First-principles data

Crystal	Symmetry	Theory	Result
orthorhombic As1 V2	Cmce	r2SCAN meta-GGA	average volume of vanadium atoms by Bader partitioning 11.4 Å^3; average volume of arsenic atoms by Bader partitioning 20.9 Å^3
NiRu2Rh2	C2/c	r2SCAN meta-GGA	average volume of nickel atoms by Bader partitioning 10.3 Å^3; average volume of ruthenium atoms by Bader partitioning 13.6 Å^3; average volume of rhodium atoms by Bader partitioning 13.9 Å^3
monoclinic C8H12Ag2N4O6S	C2/c	r²SCAN+rVV10	average volume of silver atoms by Bader partitioning 20.5 Å^3; average volume of carbon atoms by Bader partitioning 9.2 Å^3; average volume of oxygen atoms by Bader partitioning 16.6 Å^3; average volume of nitrogen atoms by Bader partitioning 12.4 Å^3; average volume of hydrogen atoms by Bader partitioning 4.1 Å^3; average volume of sulfur atoms by Bader partitioning 3.5 Å^3
tetragonal B4 O14 Sr5 Te1	P4/mnc	r2SCAN meta-GGA	average volume of strontium atoms by Bader partitioning 16.6 Å^3; average volume of boron atoms by Bader partitioning 1.5 Å^3; average volume of tellurium atoms by Bader partitioning 8.5 Å^3; average volume of oxygen atoms by Bader partitioning 14.7 Å^3
orthorhombic La3 Mo1 O7	Cmcm	r²SCAN+U	average volume of lanthanum atoms by Bader partitioning 18.4 Å^3; average volume of molybdenum atoms by Bader partitioning 9.9 Å^3; average volume of oxygen atoms by Bader partitioning 14.4 Å^3
Tl3IBrF	P21/m	r²SCAN+rVV10	average volume of thallium atoms by Bader partitioning 29.5 Å^3; average volume of iodine atoms by Bader partitioning 47.5 Å^3; average volume of bromine atoms by Bader partitioning 35.3 Å^3; average volume of fluorine atoms by Bader partitioning 14.6 Å^3
triclinic C15H17ClCuN2O2	P-1	r²SCAN+rVV10	average volume of nitrogen atoms by Bader partitioning 11.7 Å^3; average volume of hydrogen atoms by Bader partitioning 6.2 Å^3; average volume of copper atoms by Bader partitioning 12.0 Å^3; average volume of carbon atoms by Bader partitioning 9.6 Å^3; average volume of oxygen atoms by Bader partitioning 15.2 Å^3; average volume of chlorine atoms by Bader partitioning 32.4 Å^3
monoclinic Ba4 Ce1 O12 Pd3	C2/m	r2SCAN meta-GGA	average volume of barium atoms by Bader partitioning 23.3 Å^3; average volume of cerium atoms by Bader partitioning 14.7 Å^3; average volume of palladium atoms by Bader partitioning 10.7 Å^3; average volume of oxygen atoms by Bader partitioning 13.2 Å^3